DFT results

## SrRuP (P4/nmm)
GAM results
unit cell volume: 143.1 Å³
number of formula units Z: 2
volume per atom: 23.85 Å³

## cotunnite-type PbBr$_{2}$
PBE0 results
unit cell volume (12 atoms): 396.8 Å³

## Ga$_{5}$P$_{3}$As$_{2}$ (R3m)
DFT (PBEsol) results
unit cell volume (hexagonal axes, 30 atoms): 632.9 Å³
volume per atom: 21.10 Å³

## Ba2FeO3 (C2/c)
PBE+U results
unit cell volume: 863.0 Å³
number of formula units Z: 8

## Ba$_{2}$OS (R-3m)
DFT (PBEsol) results
unit cell volume (hexagonal axes): 307.4 Å³
number of formula units Z: 3

## Co2Ni2SiGe3 (Pm)
DFT (PBEsol) results
unit cell volume (8 atoms): 100.7 Å³

## LiBiO$_{2}$ (P4/nmm)
DFT (r2SCAN) results
unit cell volume (8 atoms): 134.3 Å³

## Ru$_{2}$AlB$_{2}$ (Cmmm)
MACE-MPA-0 (machine-learned potential) results
remark: doubtful: it relaxed to a cell whose proportions differ from the given one's by over 8%
unit cell volume (Z = 2): 103.3 Å³

## Nb3C2N (P6322)
PET-OMAD-S (machine-learned potential) results
unit cell volume: 129.1 Å³
number of atoms in the cell: 12

## Mg$_{8}$Pd$_{2}$Au (C2/m)
DFT (r2SCAN) results
unit cell volume: 418.2 Å³
number of atoms in the cell: 22

## Mn$_{4}$Rh$_{2}$Cu$_{2}$N (I4/mmm)
DFT (r2SCAN) results
unit cell volume: 223.9 Å³
number of atoms in the cell: 18

## Hf$_{2}$PbC (P6$_{3}$/mmc)
DFT (r2SCAN) results
unit cell volume: 143.6 Å³
number of atoms in the cell: 8